First-principles data

According to optB86b-vdW, BaMg2Si2 [I4/mmm] has a volume of the unit cell (10 atoms) of 235.8 Å³.
At the PBEsol level, rhombohedral MgIn2O4 [R3m, No. 160] shows a unit cell volume (hexagonal axes) of 532.2 Å³, a number of formula units Z of 6 and a volume per atom of 12.67 Å³.
At the r2SCAN+rVV10 level, hexagonal KMgI3 [P6_3/m, No. 176] shows a cell volume (Z = 2) of 383.1 Å³ and a volume per atom of 38.31 Å³.
At the MS2 level, TiRuRhAl [F-43m] shows a unit-cell volume (16 atoms) of 219.5 Å³.
According to HSE06, tetragonal CdHg2Zn2Se5 [I-4m2, No. 119] has a unit cell volume of 534.4 Å³ and a number of formula units Z of 2.
At the PBEsol level, alpha-WC shows a volume of the conventional unit cell of 20.64 Å³, a number of atoms in the cell of 2 and a volume per atom of 10.32 Å³.
According to SevenNet-l3i5 (machine-learned potential), rock-salt HoAs (remark: not the ground state) has a cell volume V of 195.2 Å³, a number of formula units Z of 4 and a volume per atom of 24.40 Å³.
At the PBEsol level, LaPrSc2Pt4Zn2 [C222] shows a cell volume (Z = 2) of 400.1 Å³.
At the PBEsol level, hexagonal ordered Sn0.5Ge0.5N [P6_3/mmc, No. 194] shows a volume of the conventional unit cell (8 atoms) of 108.6 Å³ and a volume per atom of 13.58 Å³.
According to LDA, rhombohedral SnGeO3 [R-3, No. 148] has a unit cell volume (hexagonal axes) of 425.6 Å³, a number of atoms in the cell of 30 and a volume per atom of 14.19 Å³.
At the PBEsol level, monoclinic ordered Mg0.5Zn0.5S [Cm, No. 8] shows a unit-cell volume of 500.9 Å³ and a number of atoms in the cell of 24.
According to PBEsol, orthorhombic La2YBiSb [Pmc2_1, No. 26] has a cell volume V (10 atoms) of 310.9 Å³ and a volume per atom of 31.09 Å³.
At the OFR2 level, tetragonal MnFeCo2 [P4/mmm, No. 123] shows a unit cell volume of 45.00 Å³ and a number of atoms in the cell of 4.
According to r2SCAN, monoclinic Yb2CuGe6 [C2/m, No. 12] has a unit cell volume of 695.5 Å³, a number of formula units Z of 4 and a volume per atom of 19.32 Å³.
According to PBEsol, monoclinic WHf5Cr2N8 [Cm, No. 8] (remark: not the ground state) has a unit cell volume (32 atoms) of 342.4 Å³.
According to SevenNet-0 (machine-learned potential), tetragonal Sr2MgPb2O7 [P-42_1m, No. 113] has a unit cell volume of 432.5 Å³ and a number of formula units Z of 2.